DFT results

| compound | symmetry | case | method | result |
|---|---|---|---|---|
| Y3Mg2CrS8 | R-3m | - | DFT-r2SCAN | elastic stiffness constant C11 111 GPa; elastic stiffness constant C12 52.0 GPa; elastic stiffness constant C13 44.0 GPa; elastic stiffness constant C33 115 GPa; elastic stiffness constant C44 23.2 GPa; elastic stiffness constant C14 6.7 GPa |
| VRuPd | #36 | - | DFT-r2SCAN | interband ε2 at 3 eV 27; interband ε2 at 5 eV 9.5 |
| Gd₂Ru₂O₇ | #227 | (110) slab, outermost layer a half-occupied layer of O, subsurface a half-occupied layer of GdRu, a half-occupied layer of O and GdRuO₃ | DFT-r2SCAN | local magnetic moment of the topmost Ru atoms 1.09 μB; local magnetic moment of the topmost Gd atoms 6.79 μB |
| AgCuFeF₆ | #15 | - | r²SCAN+U | energy offset ΔE to the next same-spin valence band 0.00 eV |
| Gd₂Zr₂O₇ | #14 | - | DFT-r2SCAN | formation energy relative to the convex hull 98 meV/atom; atomization energy per atom 7.24 eV/atom; calculated density 6.69 g cm⁻³ |
| Na₄HgP₂ | #166 | uniaxial strain ∥ [0001]: -1.5% | HSE06@PBE | calculated bandgap energy 1.6 eV |
| BaNi₂Cu₃ | #63 | - | DFT-r2SCAN | bare Drude plasma energy 2.73 eV; minimum unscreened plasma energy over polarizations 1.88 eV; lowest plasmon energy ħω_pl 9.19 eV; Q_LSP (−ε′/ε″) at 633 nm 0.19; solar absorptivity of the opaque material 42 %; T_lum (film thickness 10 nm) 28 % |
| Sc₃Hg₄Cd | #166 | - | DFT-r2SCAN | wavelength at the reflectance minimum 420 nm; reflectance at the dip minimum 47 % |
| Mg₃Pt₄Al₇ | #12 | - | DFT-r2SCAN | hyperbolic bandwidth 0.00 eV; mean imaginary dielectric constant ε₂ due to interband transitions at wavelengths of 800 to 2500 nm 57 |
| Na₂GaAlTe₄ | #82 | - | r²SCAN+rVV10 | formation energy relative to the convex hull 15 meV/atom; atomization energy per atom 3.13 eV/atom; calculated density 4.12 g cm⁻³; E_form (SOC) -0.737 eV/atom |
| Cs₃Np₃ZrS₈ | #166 | - | r²SCAN+rVV10 | magnetization 0.30 T |
| Li₂O | #62 | -3% equibiaxial strain in (100) | GLLB-SC | average electron effective mass 0.85 mₑ |